Task: estimate the PET-OMat-S (machine-learned potential) result for Ru4GeP (P4mm).
Answer: cell volume (Z = 1) 85.80 Å³

Task: estimate the GGA-PBEsol result for Pt4Cd2InGa (P4/mmm).
Answer: cell volume 261.3 Å³ and number of atoms in the cell 16

Task: estimate the CHGNet 0.3.0 (machine-learned potential) result for MgZnSe2 (P4/mmm).
Answer: cell volume 79.95 Å³, number of formula units Z 1 and volume per atom 19.99 Å³

Q: What does r2SCAN+rVV10 give for orthorhombic Hf1 Se4 Ti2 (No. 58)?
A: The cell volume (Z = 2) is 284.5 Å³.

Task: estimate the PET-MAD-S 1.6 (machine-learned potential) result for orthorhombic Ti3 V1 (No. 63).
Answer: cell volume 260.5 Å³, number of formula units Z 4 and volume per atom 16.28 Å³

Task: estimate the r2SCAN meta-GGA result for Ni2Pd6Ag (P-6m2).
Answer: cell volume 131.8 Å³ and number of formula units Z 1

Task: estimate the r2SCAN meta-GGA result for orthorhombic Ge2 O5 Sr1 (No. 64).
Answer: cell volume 731.5 Å³ and number of atoms in the cell 64

Task: estimate the GGA-PBEsol result for orthorhombic La2 Mg1 (No. 63).
Answer: cell volume 379.0 Å³ and number of atoms in the cell 12

Q: What does GGA-PBEsol give for PbCd2Sn2Te5 (Cm)?
A: The cell volume (20 atoms) is 596.7 Å³ and the volume per atom is 29.84 Å³.

Task: estimate the r2SCAN meta-GGA result for tetragonal La1 Pd4 Se2 (No. 136).
Answer: cell volume (Z = 2) 255.9 Å³

Task: estimate the GGA-PBEsol result for cubic Ni3 Rh1 (No. 221).
Answer: cell volume (4 atoms) 45.22 Å³

Q: What does DFT-LDA give for L12 MnNi3 (Pm-3m)?
A: The cell volume is 41.28 Å³, the number of atoms in the cell is 4 and the volume per atom is 10.32 Å³.

Q: What does MACE-MPA-0 (machine-learned potential) give for monoclinic Mn1 O8 Rh2 S1 (No. 10)?
A: The cell volume is 124.0 Å³, the number of formula units Z is 1 and the volume per atom is 10.33 Å³.

Task: estimate the r2SCAN meta-GGA result for tetragonal Ir1 Rh2 Ta3 (No. 123).
Answer: cell volume (6 atoms) 94.15 Å³

Task: estimate the r2SCAN meta-GGA result for orthorhombic Bi1 Ge1 Nd1 (No. 63).
Answer: cell volume (12 atoms) 332.4 Å³ and volume per atom 27.70 Å³

Task: estimate the r2SCAN meta-GGA result for rhombohedral Be9 Mo2 Ti1 (No. 166).
Answer: cell volume (hexagonal axes, 36 atoms) 353.9 Å³ and volume per atom 9.830 Å³

Q: What does r2SCAN meta-GGA give for tetragonal Ag4 Mn1 (No. 87)?
A: The cell volume (Z = 2) is 169.3 Å³.

Task: estimate the GGA-PBEsol result for hexagonal Ga1 Ir1 Ni1 Sc1 (No. 186).
Answer: cell volume 121.8 Å³ and number of atoms in the cell 8

Q: What does PET-OMat-S (machine-learned potential) give for LiH (Fm-3m)?
A: The cell volume (Z = 4) is 63.83 Å³.

Q: What does r2SCAN+U give for CaNi2O4 (P2/c)?
A: The cell volume is 312.5 Å³ and the number of atoms in the cell is 28.

Task: estimate the r2SCAN meta-GGA result for hexagonal Fe3 Ge1 Mn1 Te2 (No. 194).
Answer: cell volume (14 atoms) 256.8 Å³

Q: What does r2SCAN+rVV10 give for tetragonal Cs2 Ge1 O7 Ti2 (No. 113)?
A: The cell volume (Z = 2) is 454.8 Å³ and the volume per atom is 18.95 Å³.

Q: What does r2SCAN+rVV10 give for SrPbSe2 (I41/amd)?
A: The cell volume (Z = 4) is 475.8 Å³.

Q: What does MACE-MPA-0 (machine-learned potential) give for tetragonal Hf1 Ni2 Si2 (No. 139)?
A: The cell volume (10 atoms) is 136.4 Å³.

Task: estimate the HSE06 hybrid DFT result for tetragonal Ac2 Al1 O6 Ti1 (No. 139).
Answer: cell volume (Z = 2) 242.4 Å³ and volume per atom 12.12 Å³

Q: What does r2SCAN meta-GGA give for monoclinic Au1 Ni1 Sb4 (No. 14)?
A: The cell volume is 273.4 Å³ and the number of atoms in the cell is 12.

Task: estimate the GGA-PBEsol result for tetragonal Ni1 Si2 Ti1 (No. 129).
Answer: cell volume 104.1 Å³ and number of formula units Z 2

Q: What does r2SCAN+SOC give for Sr3Al2SnGe (Imm2)?
A: The cell volume (14 atoms) is 421.9 Å³.

Q: What does r2SCAN+U give for tetragonal Mg3 O8 V5 (No. 131)?
A: The cell volume (Z = 2) is 315.2 Å³.

Task: estimate the r2SCAN meta-GGA result for fcc Co.
Answer: cell volume 43.33 Å³, number of atoms in the cell 4 and volume per atom 10.83 Å³

Q: What does GGA-PBEsol give for trigonal Cu2 In1 Lu1 O4 (No. 164)?
A: The cell volume (Z = 1) is 111.8 Å³ and the volume per atom is 13.98 Å³.

Q: What does PET-OMat-S (machine-learned potential) give for tetragonal Al3 Ni1 Pt2 (No. 115)?
A: The cell volume is 100.8 Å³, the number of atoms in the cell is 6 and the volume per atom is 16.80 Å³.